{"compound": "C10H10Cl2O3", "space_group": "P21, No. 4", "method": "r2SCAN+rVV10", "density of states effective mass for electrons [m0]": 4.3, "NC (300 K) [per cm³]": 2.2e+20, "splitting between the lowest and second-lowest conduction bands [eV]": 0.07, "effective mass of holes [m0]": 4.9, "hole density-of-states effective mass [m0]": 5.9, "valence band effective density of states Nv at 300 K [per cm³]": 3.6e+20}
{"compound": "cubic CaGeO3 perovskite", "method": "GGA-PBEsol", "linear birefringence (e-ray index minus o-ray index)": 0.000}
{"compound": "C14H12CoN8", "space_group": "P-1, No. 2", "method": "r2SCAN+rVV10", "cell volume per atom [A^3/atom]": 9.6}
{"compound": "La2CoGa4Sn2", "space_group": "I4/mmm, No. 139", "method": "r²SCAN", "ρλ along the worst axis [×10⁻¹⁶ Ω m²]": 27.5}
{"compound": "YAgS2", "space_group": "P-3m1", "system": "on the lattice of YAgSe2", "method": "DD-r2SCANH", "theoretical E_gap [eV]": 3.14}
{"compound": "zircon-type ScVO4", "space_group": "I41/amd, No. 141", "system": "-3% biaxial strain in the (110) plane", "method": "HSE", "(110) out-of-plane strain [%]": 3.655}
{"compound": "GdV2O4", "space_group": "C2, No. 5", "method": "r2SCAN+U shifted to the HSE06 gap", "RI at 589 nm (along a)": 0.42, "refractive index nb at 589 nm": 1.24, "RI (λ = 589 nm, ⊥ ab plane)": 2.21}
{"compound": "VCo3Zn2", "space_group": "Cmmm, No. 65", "method": "r²SCAN", "density of states at the Fermi energy [per eV per atom]": 0.36}